compound, symmetry, method, result
ScMg2Zn3, P4/mmm, r2SCAN, EFG tensor eigenvalue Vzz for Sc 0.49 ×10²¹ V/m²; ηQ(Sc) 0.00; absolute value of the nuclear quadrupole coupling constant of scandium 2.61 MHz; highest NQR transition frequency for Sc 0.559 MHz; EFG tensor eigenvalue Vzz for Mg -0.11 ×10²¹ V/m²; ηQ(Mg) 0.00
C4H12N14O2, P21/c, r²SCAN+rVV10, EFG tensor eigenvalue Vzz for O 26.1 ×10²¹ V/m²; ηQ(O) 0.25; absolute value of the nuclear quadrupole coupling constant of oxygen 16.2 MHz; highest NQR transition frequency for O 4.79 MHz
La2CuN2F2, I4/mmm, r2SCAN, EFG tensor eigenvalue Vzz for La -2.74 ×10²¹ V/m²; ηQ(La) 0.00; absolute value of the nuclear quadrupole coupling constant of lanthanum 13.6 MHz; highest NQR transition frequency for La 2.92 MHz; EFG tensor eigenvalue Vzz for Cu 6.18 ×10²¹ V/m²; ηQ(Cu) 0.00
CuMg6ZnO8 (copper magnesium zinc oxide), P4/mmm, r²SCAN+U, EFG tensor eigenvalue Vzz for Cu 17.7 ×10²¹ V/m²; ηQ(Cu) 0.00; absolute value of the nuclear quadrupole coupling constant of copper 94.4 MHz; highest NQR transition frequency for Cu 47.2 MHz; EFG tensor eigenvalue Vzz for Zn 1.05 ×10²¹ V/m²; ηQ(Zn) 0.00
Ti2FeCoPt2Al2, P-4m2, r2SCAN, EFG tensor eigenvalue Vzz for Co 0.16 ×10²¹ V/m²; ηQ(Co) 0.00; absolute value of the nuclear quadrupole coupling constant of cobalt 1.62 MHz; highest NQR transition frequency for Co 0.347 MHz; EFG tensor eigenvalue Vzz for Al -0.28 ×10²¹ V/m²; ηQ(Al) 0.73
NiFe2I6Br2, P-3, r²SCAN+U+rVV10, EFG tensor eigenvalue Vzz for Ni -0.132 ×10²¹ V/m²; ηQ(Ni) 0.00; absolute value of the nuclear quadrupole coupling constant of nickel 0.517 MHz; highest NQR transition frequency for Ni 0.259 MHz; EFG tensor eigenvalue Vzz for Fe -3.70 ×10²¹ V/m²; ηQ(Fe) 0.00
Co2MnTi3(PO4)6, P1, r²SCAN+U, EFG tensor eigenvalue Vzz for Mn 2.97 ×10²¹ V/m²; ηQ(Mn) 0.08; absolute value of the nuclear quadrupole coupling constant of manganese 23.7 MHz; highest NQR transition frequency for Mn 7.09 MHz
rhombohedral PrZnPO, -, r2SCAN, EFG tensor eigenvalue Vzz for Zn 2.38 ×10²¹ V/m²; ηQ(Zn) 0.00; absolute value of the nuclear quadrupole coupling constant of zinc 7.01 MHz; highest NQR transition frequency for Zn 2.10 MHz
Sr-Ru-Rh-Ga compound SrRuRh2Ga4, R-3m, r2SCAN, EFG tensor eigenvalue Vzz for Sr -1.45 ×10²¹ V/m²; ηQ(Sr) 0.00; absolute value of the nuclear quadrupole coupling constant of strontium 10.7 MHz; highest NQR transition frequency for Sr 1.78 MHz; EFG tensor eigenvalue Vzz for Ru -2.92 ×10²¹ V/m²; ηQ(Ru) 0.00
La-Au-In compound La5Au2In, I4/mcm, r2SCAN, EFG tensor eigenvalue Vzz for In -1.74 ×10²¹ V/m²; ηQ(In) 0.00; absolute value of the nuclear quadrupole coupling constant of indium 32.5 MHz; highest NQR transition frequency for In 5.42 MHz
K2Co2PdSe4, Fmmm, r2SCAN, EFG tensor eigenvalue Vzz for K -1.10 ×10²¹ V/m²; ηQ(K) 0.66; absolute value of the nuclear quadrupole coupling constant of potassium 1.61 MHz; highest NQR transition frequency for K 0.862 MHz; EFG tensor eigenvalue Vzz for Co 10.3 ×10²¹ V/m²; ηQ(Co) 0.61
Fe-Pt compound Fe2Pt, Immm, r2SCAN, EFG tensor eigenvalue Vzz for Fe -0.85 ×10²¹ V/m²; ηQ(Fe) 0.21
Co2GaGe2 (cobalt gallium germanide), P-3m1, r2SCAN, EFG tensor eigenvalue Vzz for Co 0.02 ×10²¹ V/m²; EFG tensor eigenvalue Vzz for Ga 12.0 ×10²¹ V/m²; ηQ(Ga) 0.00; absolute value of the nuclear quadrupole coupling constant of gallium 49.6 MHz; highest NQR transition frequency for Ga 24.8 MHz; EFG tensor eigenvalue Vzz for Ge -12.9 ×10²¹ V/m²
Cu-Au-Zn-Sn compound CuAu4Zn2Sn, R-3m, r2SCAN, EFG tensor eigenvalue Vzz for Cu -0.44 ×10²¹ V/m²; ηQ(Cu) 0.00; absolute value of the nuclear quadrupole coupling constant of copper 2.33 MHz; highest NQR transition frequency for Cu 1.16 MHz; EFG tensor eigenvalue Vzz for Zn 4.31 ×10²¹ V/m²; ηQ(Zn) 0.00
La-Ga-Sn compound LaGaSn2, P4/mmm, r2SCAN, EFG tensor eigenvalue Vzz for La 1.78 ×10²¹ V/m²; ηQ(La) 0.00; absolute value of the nuclear quadrupole coupling constant of lanthanum 8.87 MHz; highest NQR transition frequency for La 1.90 MHz; EFG tensor eigenvalue Vzz for Ga 6.18 ×10²¹ V/m²; ηQ(Ga) 0.00
Hg3Tl6Se2S, C2/m, r²SCAN+rVV10, EFG tensor eigenvalue Vzz for Se -12.6 ×10²¹ V/m²; ηQ(Se) 0.07; EFG tensor eigenvalue Vzz for S -5.72 ×10²¹ V/m²; ηQ(S) 0.11; absolute value of the nuclear quadrupole coupling constant of sulfur 9.60 MHz; highest NQR transition frequency for S 4.81 MHz
CsNa3P4O12·4H2O, Imm2, r2SCAN, EFG tensor eigenvalue Vzz for Cs -10.8 ×10²¹ V/m²; ηQ(Cs) 0.95; absolute value of the nuclear quadrupole coupling constant of cesium 0.897 MHz; highest NQR transition frequency for Cs 0.174 MHz; EFG tensor eigenvalue Vzz for P -8.44 ×10²¹ V/m²; ηQ(P) 0.61
K3BeCl5, I4/mcm, r²SCAN+rVV10, EFG tensor eigenvalue Vzz for Be -0.031 ×10²¹ V/m²; ηQ(Be) 0.00; absolute value of the nuclear quadrupole coupling constant of beryllium 0.040 MHz; highest NQR transition frequency for Be 0.020 MHz
silver hexacyanocobaltate(III) (Ag3Co(CN)6), P-31m, r2SCAN, EFG tensor eigenvalue Vzz for Ag -25.3 ×10²¹ V/m²; ηQ(Ag) 0.13; EFG tensor eigenvalue Vzz for Co -0.096 ×10²¹ V/m²; ηQ(Co) 0.00; absolute value of the nuclear quadrupole coupling constant of cobalt 0.977 MHz; highest NQR transition frequency for Co 0.209 MHz
V-Mo-Fe compound V4Mo3Fe, P4/mmm, r2SCAN, EFG tensor eigenvalue Vzz for Fe -2.99 ×10²¹ V/m²; ηQ(Fe) 0.00
TiNbZnSn, Pmmm, r2SCAN, EFG tensor eigenvalue Vzz for Sn -13.8 ×10²¹ V/m²; ηQ(Sn) 0.15
Na2MnGeO4, Pc, r²SCAN+U, EFG tensor eigenvalue Vzz for Mn 1.01 ×10²¹ V/m²; ηQ(Mn) 0.98; absolute value of the nuclear quadrupole coupling constant of manganese 8.03 MHz; highest NQR transition frequency for Mn 2.13 MHz; EFG tensor eigenvalue Vzz for Ge 0.33 ×10²¹ V/m²; ηQ(Ge) 0.82
Th2Ni2Te, C2/m, r2SCAN, EFG tensor eigenvalue Vzz for Th -10.0 ×10²¹ V/m²; ηQ(Th) 0.41; absolute value of the nuclear quadrupole coupling constant of thorium 753 MHz; highest NQR transition frequency for Th 219 MHz; EFG tensor eigenvalue Vzz for Ni 8.23 ×10²¹ V/m²; ηQ(Ni) 0.86
Sr5Ag2N (strontium silver nitride), Fmmm, r²SCAN+rVV10, EFG tensor eigenvalue Vzz for Ag 7.69 ×10²¹ V/m²; ηQ(Ag) 0.94; EFG tensor eigenvalue Vzz for N -0.47 ×10²¹ V/m²; ηQ(N) 0.64; absolute value of the nuclear quadrupole coupling constant of nitrogen 0.232 MHz; highest NQR transition frequency for N 0.211 MHz
Cs3SnTe3 (cesium tin telluride), C2/c, r²SCAN+rVV10, EFG tensor eigenvalue Vzz for Sn -4.14 ×10²¹ V/m²; ηQ(Sn) 0.55
HfTi2Fe4As4 (hafnium titanium iron arsenide), Pm, r2SCAN, EFG tensor eigenvalue Vzz for Hf -9.26 ×10²¹ V/m²; ηQ(Hf) 0.81; absolute value of the nuclear quadrupole coupling constant of hafnium 754 MHz; highest NQR transition frequency for Hf 150 MHz
RaSr3Pb2, Pmc21, r2SCAN, EFG tensor eigenvalue Vzz for Ra 13.7 ×10²¹ V/m²; ηQ(Ra) 0.33
SmNiGa4, Cmcm, r2SCAN, EFG tensor eigenvalue Vzz for Ni -1.71 ×10²¹ V/m²; ηQ(Ni) 0.10; absolute value of the nuclear quadrupole coupling constant of nickel 6.69 MHz; highest NQR transition frequency for Ni 3.35 MHz
Ti4Ta2Au3C3, C2/c, r2SCAN, EFG tensor eigenvalue Vzz for Ta 10.0 ×10²¹ V/m²; absolute value of the nuclear quadrupole coupling constant of tantalum 768 MHz; highest NQR transition frequency for Ta 164 MHz
MnP-type molybdenum monoarsenide, -, r2SCAN, EFG tensor eigenvalue Vzz for Mo -4.78 ×10²¹ V/m²; ηQ(Mo) 0.61; absolute value of the nuclear quadrupole coupling constant of molybdenum 2.54 MHz; highest NQR transition frequency for Mo 0.718 MHz; EFG tensor eigenvalue Vzz for As -6.81 ×10²¹ V/m²; ηQ(As) 0.38
PbMgCdF6 (lead magnesium cadmium fluoride), P-31c, r2SCAN, EFG tensor eigenvalue Vzz for Pb -1.19 ×10²¹ V/m²; ηQ(Pb) 0.00; EFG tensor eigenvalue Vzz for Mg 0.23 ×10²¹ V/m²; ηQ(Mg) 0.00; absolute value of the nuclear quadrupole coupling constant of magnesium 1.08 MHz; highest NQR transition frequency for Mg 0.325 MHz
RbHgI3·H2O, Cc, r²SCAN+rVV10, EFG tensor eigenvalue Vzz for Rb -4.76 ×10²¹ V/m²; ηQ(Rb) 0.73; absolute value of the nuclear quadrupole coupling constant of rubidium 15.4 MHz; highest NQR transition frequency for Rb 8.35 MHz; EFG tensor eigenvalue Vzz for O -15.4 ×10²¹ V/m²; ηQ(O) 0.79